Simulation summary

Task: estimate the MACE-MPA-0 (machine-learned potential) result for Hf2TiNbN4 in P3m1.
Answer: unit cell volume 87.10 Å³, number of formula units Z 1 and volume per atom 10.89 Å³